Computed values

Q: What does r2SCAN with HSE06 band edges give for the Tiᵢ defect in orthorhombic CaTiO₃ (remark: further charges may be stable; By its imaginary polar vibration the perfect crystal would distort at 0 K, and these numbers are for the undistorted form)?
A: The E(4+/3+) - E_VBM is 3.52 eV.

Task: estimate the HSE06 with spin–orbit coupling result for free carriers (electrons) in KSn(SO₄)F (P1̄).
Answer: 900 K Seebeck coefficient when doped to 1e+18 carriers per cubic centimeter -765 uV/K, 900 K Seebeck coefficient when doped to 1e+19 carriers per cubic centimeter -567 uV/K, 900 K Seebeck coefficient when doped to 1e+20 carriers per cubic centimeter -369 uV/K and 900 K Seebeck coefficient when doped to 1e+21 carriers per cubic centimeter -175 uV/K

Task: estimate the HSE06 hybrid DFT result for InGe₂NbO₈ (I4̄m2).
Answer: clamped-ion dielectric permittivity ε(∞) 4.26, RI 2.06, birefringence magnitude 0.117, reflectance R (hν < Eg) 0.121 and high-frequency polarizability α∞ 17.1 Å³ per formula unit

Q: What does DFT (PBEsol) give for Sc₂TiC₃ (P3̄m1)?
A: The volume per atom is 12 Å3/atom.

Task: estimate the r2SCAN with spin–orbit coupling result for free carriers (electrons) in Rb₄H₄Te₂O₁₀·10H₂O (P1̄).
Answer: 900 K Seebeck coefficient when doped to 1e+18 carriers per cubic centimeter -615 uV/K, 900 K Seebeck coefficient when doped to 1e+19 carriers per cubic centimeter -417 uV/K, 900 K Seebeck coefficient when doped to 1e+20 carriers per cubic centimeter -225 uV/K and 900 K Seebeck coefficient when doped to 1e+21 carriers per cubic centimeter -58 uV/K

Q: What does DFT (PBEsol) give for CuGaO₂ (Fdd2) (remark: doubtful: the average over energy may be far from the value at the Fermi level itself, and can even change the other way)?
A: The DOS near EF (about ±0.4 eV) is 0.691 states/eV per atom.

Task: estimate the r2SCAN meta-GGA result for SrAu₂Zn₆ (P4/mmm).
Answer: imaginary part of the interband dielectric function at 0.5 eV 65, imaginary part of the interband dielectric function at 0.75 eV 50, imaginary part of the interband dielectric function at 1 eV 39, imaginary part of the interband dielectric function at 1.25 eV 28, imaginary part of the interband dielectric function at 1.5 eV 18 and imaginary part of the interband dielectric function at 2 eV 31

Task: estimate the r2SCAN meta-GGA result for Ba₂NdSbO₆ (Fm3̄m).
Answer: highest pure quadrupole resonance frequency of oxygen 1.06 MHz

Task: estimate the r2SCAN meta-GGA result for Zr5Sb (Cmmm).
Answer: mean Bader charge on zirconium atoms 0.33 e and mean Bader charge on antimony atoms -1.66 e

Task: estimate the r2SCAN+rVV10 result for BaScAu₂Sb₂ (P3̄m1).
Answer: Sb 5s electron count per atom (filled states) 1.7, EF-referenced center of mass of the occupied Sb 5s partial DOS -10.24 eV, Sb 5p electron count per atom (filled states) 4.2 and EF-referenced center of mass of the occupied Sb 5p partial DOS -3.59 eV

Q: What does HSE06 hybrid DFT give for amorphous Si77Mg13Al10 oxide (remark: a learned potential made the glass)?
A: The computed E_gap (incl. tail states) is 5.822 eV.

Task: estimate the r2SCAN meta-GGA result for TlYbZnCl7 (P-1) (remark: the magnetic order is undecided).
Answer: largest atomic magnetic moment 0.85 μ_B, saturation magnetization 0.00 T and FM stabilisation energy against the most favourable competing order -1 meV per magnetic atom

Task: estimate the LAK result for β-ZnP2 (P21/c).
Answer: ΔHf -0.4 eV atom⁻¹
Measurements on ZnP2 (phase not stated) find a formation enthalpy of -0.3513 eV/atom (298 K, relative to white phosphorus).

Task: estimate the r2SCAN+U result for MnSbO₄ (I4₁md).
Answer: nearest-neighbour Mn–O distance 1.92 angstrom and nearest-neighbour Sb–O distance 1.98 angstrom

Q: What does r2SCAN meta-GGA give for Cd3BeS4 (I-42m)?
A: The wavenumber of the most intense Raman band is 320 1/cm, the integrated intensity of the strongest Raman line as a percentage of the total is 32, the Raman efficiency of the strongest peak is 370 ×10⁻⁹ per cm per sr, the total Raman efficiency S_tot is 1100 ×10⁻⁹ per cm per sr and the isotropic average of the electronic dielectric tensor is 5.43.

Q: What does HSE06 hybrid DFT give for CaLaNi₂Si₄ (Amm2) (at a pressure of 6 GPa)?
A: The volume per atom is 16 Å3/atom.

Q: What does r2SCAN meta-GGA give for Mg₂GaVO₆ (R3)?
A: The bulk modulus (K) is 94.7 GPa.

Task: estimate the r2SCAN meta-GGA result for La3Pd6Sn5 (Pmmn).
Answer: DOS(EF) (with SOC) 0.48 per eV per atom

Task: estimate the HSE06 with spin–orbit coupling result for AgCd₂GaO₄ (I4̄2m).
Answer: intrinsic electrical conductivity divided by the relaxation time at 600 K 0.00045 ×10¹⁸ per Ω m s and intrinsic electrical conductivity divided by the relaxation time at 900 K 0.024 ×10¹⁸ per Ω m s

Q: What does r2SCAN meta-GGA give for 119Sn Mössbauer spectroscopy of BaPt₂Sn (Pnma)?
A: The δ(Sn) relative to CaSnO₃ or SnO₂ is 1.71 mm/s, the quadrupole splitting ΔEQ of Sn is 0.89 mm/s, the EFG Vzz (Sn) is -9.61 ×10²¹ V/m² and the EFG asymmetry (Sn) is 0.85.

Q: What does r2SCAN+rVV10 give for Pm-3m SmRh(100) on P63/mmc Ti2AlN(0001)?
A: The W_sep is 5.03 J/m², the minimum interfacial distance is 2.33 angstrom and the interfacial contact potential is -0.54 eV.

Task: estimate the r2SCAN meta-GGA result for Zr₅CoSb₃ (P6₃/mcm).
Answer: ΔHf -0.7 eV atom⁻¹

Task: estimate the r2SCAN+U result for Gd₄Mo₄O₁₁ (Pbam).
Answer: electron effective mass mn* (density of states) 7.0 m₀, effective density of states at the conduction band edge at 300 K 4.6e+20 cm^-3, energy separation to the next conduction band of the same spin 0.01 eV, effective mass of a hole (m*h) 5.8 m₀, hole density-of-states effective mass 6.5 m₀ and effective DOS Nv (T = 300 K) 4.2e+20 cm^-3

Task: estimate the r2SCAN+rVV10 result for C₃H₄N₄ (P2₁/c).
Answer: formation energy relative to the convex hull 246 meV per atom, energy of cohesion 4.66 eV atom⁻¹ and mass per unit volume 1.59 g/cm³

Task: estimate the r2SCAN with spin–orbit coupling result for free carriers (electrons) in MgTa₂N₄ (Cmcm) (remark: The undoped crystal's own electrons and holes change the coefficient by 10 μV/K or more up to 10¹⁸ per cm³ at 900 K, and the second set's often at heavier doping and lower temperature too. Those values hang on the gap, and on giving electrons and holes the same relaxation time. r2SCAN usually makes a gap too narrow. HSE06 gives these bands a gap of 1.29 eV).
Answer: 900 K Seebeck coefficient when doped to 1e+18 carriers per cubic centimeter -360 uV/K, 900 K Seebeck coefficient when doped to 1e+19 carriers per cubic centimeter -428 uV/K, 900 K Seebeck coefficient when doped to 1e+20 carriers per cubic centimeter -242 uV/K and 900 K Seebeck coefficient when doped to 1e+21 carriers per cubic centimeter -91 uV/K

Task: estimate the r2SCAN meta-GGA result for Sc₂Si₉B₃₆C (Cm).
Answer: electron effective mass mn* (density of states) 0.82 m₀, effective density of states at the conduction band edge at 300 K 1.9e+19 cm^-3, energy of the next conduction band above the lowest one 0.11 eV, effective mass of a hole (m*h) 0.82 m₀, hole density-of-states effective mass 1.7 m₀ and effective DOS Nv (T = 300 K) 5.7e+19 cm^-3

Q: What does r2SCAN meta-GGA give for Fe₇Pd₆ (Pbam)?
A: The ΔHf is -0.1 eV atom⁻¹.

Q: What does r2SCAN meta-GGA give for Y₃ScP₄ (Pm3̄m)?
A: The mass per unit volume is 4.111 g/cm³, the mean nearest-neighbour (NN) spacing is 2.802 angstrom, the a-axis length is 5.603 angstrom, the average distance d_avg from Sc to the 6 nearest atoms is 2.802 angstrom and the average distance d_avg from Y to the 6 nearest atoms is 2.802 angstrom.

Q: What does r2SCAN+rVV10 give for the interface between RuAl(110) and AlF₃(011̄2)?
A: The metal–substrate distance is 2.15 angstrom.

Q: What does r2SCAN+rVV10 give for a film of Ti(101̄1) [P6₃/mmc] on PtF₄(010) [Fdd2]?
A: The minimum interfacial distance is 1.81 angstrom.

Q: What does SevenNet-l3i5+D3(BJ) (machine-learned potential) give for Li₂ZrCl₆ (R3̄)?
A: The Hill shear modulus is 9.71 GPa, the Hill Young's modulus EH is 23.67 GPa, the C11 is 47.86 GPa, the C12 is 13.14 GPa, the C13 is 3.17 GPa and the C33 is 14.96 GPa.

Q: What does r2SCAN with spin–orbit coupling give for CsRb₂Al₃F₁₂ (R3̄m)?
A: The electronic band gap at the r2SCAN+SOC level is 7.32 eV.